compound & space group & case & method & remark & result & measured \\
\hline
P4/mbm Mo3B2(201) on Fm-3m MgO(100) & - & - & r2SCAN+rVV10 & - & shortest nearest-neighbour distance across the interface 2.37 Å; interfacial dipole 1.75 eV & - \\
RbS$_2$Sb & #2 & S$_\text{Sb}$, atomic position 2i: 0.31, 0.42, 0.85 & r2SCAN+rVV10 with HSE06 band edges & - & E$_{ZPL}$ (electron capture, initial charge 0) 1.62 eV; reorganization energy for electron capture by the q = 0 defect 0.43 eV; mean phonon energy ħω for electron capture at q = 0 40 meV; Huang–Rhys factor S (lower bound, electron capture, q = 0) 10.8; classical energy barrier to non-radiative electron capture by the defect in charge state 0 0.82 eV; PL peak position for radiative electron capture by the 0 charge state 1.19 eV & - \\
HfNb$_2$Ti$_3$ & #12 & - & DFT-r2SCAN & - & average Bader volume of Hf 19.6 Å³; average Bader volume of Ti 14.2 Å³; average Bader volume of Nb 24.3 Å³ & - \\
Ca6Pb2N & Fm-3m & - & DFT-r2SCAN & - & electron count per formula unit in the interstitial region 0.51 & - \\
Ba$_3$GeO$_5$ & #160 & - & DFT-r2SCAN & - & formation energy relative to the convex hull 60 meV per atom; E$_{coh}$ per atom 5.37 eV per atom; density 5.35 g/cc & Ba3GeO5 (tetragonal): density = 5.79 g/cm³ \\
BaV2O6 & Pmc21 & - & G0W0@r2SCAN (with r2SCAN's spin-orbit coupling added) & - & computed min. direct gap (G0W0, incl. SOC) 5.22 eV; computed ΔE$_g$ (direct minus fundamental, SOC-corrected G0W0) 0.07 eV & - \\
In$_2$Se$_4$Zn & #160 & +2% (0001) biaxial strain & vdW-DF2 & - & strain energy 5.544 meV per atom; avg. in-plane stress (+ = tension) 1.458 GPa & - \\
O$_6$SrTa$_2$ & #123 & - & DFT-PBEsol & - & formation energy per atom -3.10 eV per atom & - \\
amorphous Al92Zr8 oxide & - & - & r2SCAN+rVV10 & a learned potential made the glass; this method failed its lab check; its conductivities tend to be low & Allen–Feldman κ at 600 K 1.81 W/m-K & - \\
Cl$_6$Rb$_2$SbTl & #14 & - & r2SCAN+rVV10 & - & formation energy relative to the convex hull 25 meV per atom; E$_{coh}$ per atom 3.09 eV per atom; density 3.65 g/cc; formation energy with SOC -1.597 eV per atom & - \\
BeCa$_{15}$O$_{16}$ & #216 & - & r2SCAN0 & - & formation energy per atom -2.67 eV per atom & - \\
Cl$_{12}$MnV$_5$ & #12 & - & r2SCAN+U+rVV10 & - & average volume per atom 21.8 Å^3/atom & - \\
Cu$_3$PtSc$_4$ & #123 & - & DFT-r2SCAN & - & wavelength of the reflectance dip 440 nm; reflectance at the local minimum of the reflection spectrum 26 % & - \\
Sr2MgBiP & Cmc21 & - & r2SCAN shifted to the HSE06 gap with spin–orbit coupling & - & n$_a$(589 nm) 3.75; n$_b$(589 nm) 3.76; refractive index n$_c$ at 589 nm 3.51 & - \\
Hf$_2$MnSe$_4$ & #12 & in the Hf$_2$MnS$_4$ lattice & PBEsol+DMFT & - & largest screened d-shell local moment in the paramagnetic phase 3.712 μB; largest instantaneous d-shell magnetic moment 3.821 μB & - \\
cubic perovskite NiO$_3$Sm & - & optimized from Pm-3m input geometry & DFT (LDA) & - & net spin moment 0.97 μB per atom & - \\
3R-S$_2$W & - & -1.2% (0001) biaxial strain & r2SCAN+D3(BJ) & - & computed min. direct gap 2.147 eV & unstrained S2W (3R, R3m): smallest direct gap = 2.06 eV (77 K, A exciton transition energy, exciton binding not added) \\
MnPo$_4$SiTl$_2$ & #121 & - & r2SCAN+rVV10 & - & average volume per atom 32.6 Å^3/atom & - \\
Hf$_4$OZn$_2$ & #12 & - & DFT-r2SCAN & - & net spin moment 0.00 μB per atom & - \\
BaBeCaSb$_2$ & #36 & P = 0.5 GPa & DFT-HSE06 & - & computed min. direct gap 0.813 eV & - \\
BaHf2O5 & C2/m & - & DFT-HSE06 & - & optical dielectric constant 3.74; RI 1.93; birefringence Δn 0.020; normal-incidence reflectivity from ε$_∞$ 0.101; electronic polarisability 13.6 Å³ per formula unit & - \\
Nb2Co21B6 & Fm-3m & - & r2SCAN with spin–orbit coupling & - & m$_L$(Nb) with spins along the a direction -0.006 μB & - \\
BiCdSb & #156 & - & r2SCAN+rVV10 & - & closest Cd–Sb contact distance 3.00 Å; closest Bi–Sb contact distance 3.09 Å & - \\
InMnPd$_2$ & #225 & - & DFT-r2SCAN & the magnetic order is undecided & maximum atomic magnetic moment μ$_{max}$ 4.22 μB; magnetization 0.80 T; absolute value of the spin polarization at E$_F$ 18 %; lowest energy among non-FM spin configurations, referenced to FM 1 meV per magnetic atom & ordered moment = 4.3 μB (cubic, for Mn, 4.2 K) \\
Br$_2$Cs$_2$F$_4$Se & #139 & - & r2SCAN+rVV10 & - & electron effective mass along the c axis 0.11 m_e & - \\
ZnGa2Se2 & R-3m & - & DFT-HSE06 & doubtful: it relaxed to a cell whose proportions differ from the given one's by over 8% & computed E$_{gap}$ 1.25 eV & - \\
C13H9AgN4O3 & Cc & - & DFT-HSE06 & - & computed E$_g$ (direct) 2.73 eV; computed fundamental gap including spin–orbit effects 2.66 eV & - \\
InSe$_2$Ta & #187 & (10$\bar{1}$0) surface, a half layer of InSe$_2$ termination above Ta & DFT-r2SCAN & - & workfunction 4.63 eV & - \\
LaPtZr & #129 & - & r2SCAN+D4 & - & plasma frequency maximized over polarization directions 4.38 eV; ρλ 13.7 10⁻¹⁶ Ω m²; product of bulk resistivity and mean free path along the most favourable axis 12.6 10⁻¹⁶ Ω m²; (ρλ)_max (worst axis) 14.4 10⁻¹⁶ Ω m² & - \\
Ca2Ru2O7 & Imma & - & DFT-r2SCAN & doubtful & electronic DOS in a window of about ±0.4 eV centered on the Fermi energy 0.222 states/eV per atom; spin polarisation of the electronic states near the Fermi level 49.81 % & - \\
MgSe$_2$Zn & #31 & Se$_\text{Zn}$ & r2SCAN+rVV10 with HSE06 band edges & - & photoluminescence linewidth at room temperature for recombination of a valence-band hole with the defect in charge state -1 0.53 eV & - \\
C$_{10}$H$_9$NO$_5$S & #2 & - & r2SCAN+rVV10 shifted to the HSE06 gap & - & refractive index at 589 nm in a direction 31° from the b axis 1.58; index of refraction at 54° to the a-axis for a wavelength of 589 nm 1.82; 589 nm refractive index for polarization 34° off the c-axis 1.85 & - \\